{"formula": "AlVSc2O6", "sg": "R3", "xc": "PBEsol", "mean density of states in a window of roughly ±0.2 eV centred on E_F [states/eV per atom]": 0.578, "spin polarisation of the electronic states near the Fermi level [%]": 100, "maximum site-projected spin moment [Bohr magnetons]": 1.714}
{"formula": "SnSr2", "sg": "Pnma", "case": "substitutional antimony on the tin site (Sb(Sn)), at the chemical potential limit most favorable to the defect", "xc": "r²SCAN with HSE06 band edges", "formation energy (E_F = E_g/2) [eV]": -0.09}
{"formula": "WMoAgCs3O8", "sg": "P3m1", "case": "cell parameters taken from Cs3NaMoWO8", "xc": "PBEsol", "wavenumber of the lowest-lying optical phonon at the Brillouin zone centre (negative if imaginary) [cm^-1]": 28.16}
{"formula": "Fe2CuSr3O9", "sg": "P-3m1", "xc": "r²SCAN+U", "shortest Fe–O bond length [angstrom]": 1.85, "shortest Cu–O bond length [angstrom]": 1.98, "shortest Sr–O bond length [angstrom]": 2.71}
{"formula": "Pd8MgTe2", "sg": "P-1", "xc": "r2SCAN", "total DOS at the Fermi energy calculated with SOC [per eV per atom]": 0.39}
{"formula": "Zn2Te3O8", "sg": "C2/c", "case": "temperature: 300", "xc": "Boltzmann equation in PET-MAD, on a structure that the potential relaxed and DFT didn't", "average lattice thermal conductivity at room temperature from the Boltzmann transport equation with a machine-learned potential [W/m·K]": 1.90, "average isotopically pure lattice thermal conductivity at room temperature (BTE, machine-learning potential) [W/m·K]": 1.91, "MLIP-BTE average phonon linewidth normalized by frequency at room temperature [%]": 3.52, "ratio of coherences' conductivity κ_C to total lattice thermal conductivity at room temperature (Boltzmann equation, machine-learned force field) [%]": 21.53, "4-phonon scattering normalised by total scattering for heat-transporting modes at room temperature (phonon Boltzmann equation, MLFF) [%]": 11.6, "thermal-conductivity-weighted median phonon mean free path at room temperature from the BTE with a machine-learning interatomic potential [nm]": 13.9}
{"formula": "C20H24Cl4N6Zn2", "sg": "P-1", "xc": "r²SCAN+rVV10", "number of 2p electrons per carbon atom in filled states": 2.8, "occupied C 2p band centre relative to the VBM [eV]": -4.47, "number of 3p electrons per chlorine atom in filled states": 5.7, "occupied Cl 3p band centre relative to the VBM [eV]": -0.77}
{"formula": "V7Ge", "sg": "I4/mmm", "xc": "r2SCAN", "normalized volume derivative of the magnetic moment, (V/M)(dM/dV)": 7.61, "incompressibility K [GPa]": 160}
{"formula": "Rb2Li4BiSb", "sg": "Pmm2", "xc": "r²SCAN+rVV10 shifted to the HSE06 gap", "RI at 589 nm (along a)": 2.98, "index of refraction along b at a wavelength of 589 nm": 3.07, "n_c(589 nm)": 3.35}
{"formula": "Cd6Te3S2Se", "sg": "Cm", "xc": "optB88-vdW", "remark": "doubtful: it includes the strain energy of another functional's geometry", "ΔE_mix vs. P31m Cd6S5Se and P31m Cd6Te5Se [meV per atom]": 16.09}
{"formula": "W5VTa4", "sg": "P4/mmm", "xc": "r2SCAN", "ε′(633 nm)": -2.4, "imaginary part of the relative permittivity at 633 nm": 17}
{"formula": "Sn4SSeTe2", "sg": "R3m", "case": "cell parameters taken from Pb4SSeTe2", "xc": "HSE06", "theoretical band-gap energy [eV]": 0.58}
{"formula": "Am6CrSi2S14", "sg": "P3", "xc": "r2SCAN", "Cr-projected spin moment magnitude from a calculation with spin-orbit coupling [Bohr magnetons]": 2.61, "Am-projected spin moment magnitude from a calculation with spin-orbit coupling [Bohr magnetons]": 5.75, "net spin moment μ_S from a spin-orbit calculation [μB per formula unit]": 33.05}
{"formula": "AlPd", "sg": "Pmmn", "case": "cell parameters taken from NiAl", "xc": "PBEsol", "wavenumber of the lowest-lying optical phonon at the Brillouin zone centre (negative if imaginary) [cm^-1]": 115.1}
{"formula": "SrPt2O4", "sg": "I41/a", "xc": "r2SCAN", "CIE 1976 lightness": 40, "CIE a*": 38, "CIE b*": -2, "C*_ab": 38}
{"formula": "Cr4Rh4Pt5", "sg": "I4/m", "xc": "r2SCAN", "Fermi-level density of states [per eV per atom]": 0.95}
{"formula": "AlZnAuAg", "sg": "F-43m", "xc": "r2SCAN", "shortest Ag–Al bond length [angstrom]": 2.73, "shortest Ag–Zn bond length [angstrom]": 2.73, "shortest Au–Zn bond length [angstrom]": 2.73}
{"formula": "CaAu8Al4", "sg": "I4/mmm", "xc": "r2SCAN", "elastic shear modulus [GPa]": 30.0, "elastic modulus (E) [GPa]": 82.6, "Poisson's ratio": 0.38, "calculated density [g/cc]": 12.4, "incompressibility K [GPa]": 111, "universal anisotropy index A^U": 1.1}
{"formula": "cesium magnesium bromide (CsMgBr3)", "sg": "P6_3/mmc", "xc": "r²SCAN+rVV10", "vibrational Helmholtz energy A_vib at 50 K [meV per atom]": 19, "vibrational Helmholtz energy A_vib at 100 K [meV per atom]": 11, "vibrational Helmholtz energy A_vib at 200 K [meV per atom]": -19, "vibrational Helmholtz energy A_vib at 298 K [meV per atom]": -61, "vibrational Helmholtz energy A_vib at 600 K [meV per atom]": -233, "vibrational Helmholtz energy A_vib at 1000 K [meV per atom]": -521}
{"formula": "monoclinic PrNbO4(110) grown on orthorhombic KCuO2(110)", "xc": "r²SCAN+rVV10 with HSE06 band edges", "remark": "4f levels left out", "ΔE_v (PrNbO4 relative to KCuO2) [eV]": 0.593, "ΔE_c (PrNbO4 relative to KCuO2) [eV]": 2.89}
{"formula": "Ti2Y2Si2C", "sg": "I4/mmm", "xc": "r2SCAN", "local magnetic moment on Y [Bohr magnetons]": 0.11, "local magnetic moment on Ti [Bohr magnetons]": 0.34, "local magnetic moment on Si [Bohr magnetons]": -0.05, "local magnetic moment on C [Bohr magnetons]": -0.07}
{"formula": "ScZrAu2Ga2", "sg": "P-6m2", "xc": "r2SCAN", "B_0 [GPa]": 122}
{"formula": "YLiO2", "sg": "P4/nmm", "xc": "TPSS", "strong-absorption onset (α = 10 μm⁻¹) [eV]": 5.210, "reflectance at 589 nm [%]": 11.55, "optical constant n at 589 nm": 2.030, "extinction coefficient at 589 nm": 0.012, "optical constant n at 193 nm": 2.324, "extinction coefficient at 193 nm": 0.625}
{"formula": "YLa4N5", "sg": "I4", "xc": "r²SCAN with spin–orbit coupling", "remark": "The undoped crystal's own electrons and holes change the coefficient by 10 μV/K or more up to 10¹⁹ per cm³ at 600 K and up to 10²⁰ at 900 K, and the second set's often at heavier doping and lower temperature too. Those values, of which some even have their sign reversed, hang on the gap, and on giving electrons and holes the same relaxation time. r2SCAN usually makes a gap too narrow. HSE06 gives these bands a gap of 0.92 eV", "300 K thermoelectric power (TEP) without doping [μV K⁻¹]": -362, "600 K thermoelectric power (TEP) without doping [μV K⁻¹]": -191, "900 K thermoelectric power (TEP) without doping [μV K⁻¹]": -138}
{"formula": "SrBaGeO4", "sg": "P2_12_12_1", "case": "p-type conduction", "xc": "HSE06 with spin–orbit coupling", "remark": "The holes are so heavy that they may hop rather than move in bands, which the calculation assumes", "max. power factor/τ (T = 300 K) [×10¹⁰ W/(m K² s)]": 12, "max. power factor/τ (T = 600 K) [×10¹⁰ W/(m K² s)]": 18, "max. power factor/τ (T = 900 K) [×10¹⁰ W/(m K² s)]": 21}
{"formula": "In3IrSc8", "sg": "P6_3mc", "xc": "r2SCAN", "mean atomic volume [Å^3/atom]": 22.4}
{"formula": "InAl2P2Sb", "sg": "Cm", "xc": "AM05", "remark": "doubtful: it includes the strain energy of another functional's geometry", "formation energy from the elements [eV per atom]": -0.28}
{"formula": "CoLiNaO3", "sg": "C2/c", "xc": "r²SCAN+U", "formation energy relative to the convex hull [meV per atom]": 68, "calculated density [g/cc]": 3.66}
{"formula": "CaGeF6", "sg": "Fm-3m", "xc": "PBEsol", "remark": "doubtful", "hole effective mass (harmonic mean over directions) [m₀]": 4.466}
{"formula": "Sr3BaSbBr5", "sg": "Imm2", "case": "(010) in-plane biaxial strain of -0.8%", "xc": "PBEsol", "remark": "without LO-TO splitting", "highest-frequency Γ mode without LO–TO splitting [cm^-1]": 154}
{"formula": "SrHfO3/Ba0.5Sr0.5Zr0.75Ti0.25O3 heterojunction (substrate: Ba0.5Sr0.5Zr0.75Ti0.25O3(001))", "xc": "a dielectric-dependent hybrid with spin–orbit coupling", "remark": "this method failed a lab check: barrier for electrons", "ΔE_c (Ba0.5Sr0.5Zr0.75Ti0.25O3 relative to SrHfO3) [eV]": -1.706}
{"formula": "tetragonal V3B2(100) on trigonal GeO2(10-10)", "xc": "r²SCAN+rVV10", "remark": "this method failed a lab check: work of separation", "work of separation (WoS) [J/m2]": 4.00}